DFT-PBEsol run on anti-ThCr2Si2-type Er2BiO2 (remark: other calculations of this phase find no net moment) finished: total spin moment = 5.67 μB/formula unit
SCAN run on NaFeO6I (P312) finished: total spin moment = 2.00 μB/formula unit